Task: estimate the r2SCAN+rVV10 result for Sn12AgPd11Mg9Li15 (P3m1).
Answer: ρ × λ 13.7 10⁻¹⁶ Ω m², resistivity–mean free path product along the most favorable axis 13.0 10⁻¹⁶ Ω m², (ρλ)_max (worst axis) 15.4 10⁻¹⁶ Ω m² and transport spin polarisation Pt (negative for minority spin) 0.00 %